First-principles data

Formula & Symmetry & Method & Result \\
\hline
TiNi$_5$P & P4/mmm & r2SCAN & elastic constant C$_{11}$ 292 GPa; elastic constant C$_{12}$ 172 GPa; elastic constant C$_{13}$ 160 GPa; elastic constant C$_{33}$ 293 GPa; elastic constant C$_{44}$ 86.7 GPa; elastic constant C$_{66}$ 102 GPa \\
Ca$_2$YVO$_6$ & P2$_1$/c & r2SCAN & elastic constant C$_{44}$ 85.1 GPa; elastic constant C$_{55}$ 67.9 GPa; elastic constant C$_{66}$ 88.7 GPa; elastic constant C$_{15}$ -1.8 GPa; elastic constant C$_{25}$ 19.7 GPa; elastic constant C$_{35}$ -21.5 GPa \\
Mn$_2$FePd$_8$ & C2/m & r2SCAN & elastic constant C$_{44}$ 85.0 GPa; elastic constant C$_{55}$ 40.2 GPa; elastic constant C$_{66}$ 83.9 GPa; elastic constant C$_{15}$ -21.9 GPa; elastic constant C$_{25}$ 3.1 GPa; elastic constant C$_{35}$ 20.0 GPa \\
Sr$_4$CaYCu$_4$Co$_2$O$_{14}$ & C2/m & r2SCAN+U & elastic constant C$_{46}$ 0.0 GPa \\
C2H7CeO8S & P-1 & r2SCAN+rVV10 & elastic constant C$_{11}$ 107 GPa; elastic constant C$_{12}$ 22.4 GPa; elastic constant C$_{13}$ 39.8 GPa; elastic constant C$_{22}$ 95.1 GPa; elastic constant C$_{23}$ 26.2 GPa; elastic constant C$_{33}$ 60.0 GPa \\
Y2PtAg & P21/m & r2SCAN & elastic constant C$_{44}$ 37.5 GPa; elastic constant C$_{55}$ 21.8 GPa; elastic constant C$_{66}$ 33.9 GPa; elastic constant C$_{15}$ 8.4 GPa; elastic constant C$_{25}$ 2.8 GPa; elastic constant C$_{35}$ 1.7 GPa \\
C$_{12}$H$_{12}$CdI$_2$N$_2$ & C2/c & r2SCAN+rVV10 & elastic constant C$_{46}$ 0.2 GPa \\
ordered Bi$_2$Te$_{2.5}$S$_{0.5}$ & Cm & r2SCAN+rVV10 & elastic constant C$_{11}$ 31.6 GPa; elastic constant C$_{12}$ 15.6 GPa; elastic constant C$_{13}$ 19.7 GPa; elastic constant C$_{22}$ 72.3 GPa; elastic constant C$_{23}$ 22.4 GPa; elastic constant C$_{33}$ 65.0 GPa \\
Cr$_5$GeB$_2$ & I4/mcm & r2SCAN & elastic constant C$_{11}$ 360 GPa; elastic constant C$_{12}$ 88.7 GPa; elastic constant C$_{13}$ 57.5 GPa; elastic constant C$_{33}$ 278 GPa; elastic constant C$_{44}$ 146 GPa; elastic constant C$_{66}$ 142 GPa \\
Sb$_2$Si$_3$O$_9$ & P6$_3$/m & r2SCAN+rVV10 & elastic constant C$_{11}$ 136 GPa; elastic constant C$_{12}$ 7.3 GPa; elastic constant C$_{13}$ 26.8 GPa; elastic constant C$_{33}$ 72.4 GPa; elastic constant C$_{44}$ 35.0 GPa \\
Co$_2$RuGaC & P4/mmm & r2SCAN & elastic constant C$_{11}$ 398 GPa; elastic constant C$_{12}$ 151 GPa; elastic constant C$_{13}$ 110 GPa; elastic constant C$_{33}$ 503 GPa; elastic constant C$_{44}$ 98.3 GPa; elastic constant C$_{66}$ 99.0 GPa \\
Na$_4$Cr$_2$O$_8$·3H$_2$O & Fdd2 & r2SCAN & elastic constant C$_{44}$ 26.5 GPa; elastic constant C$_{55}$ 17.2 GPa; elastic constant C$_{66}$ 18.7 GPa \\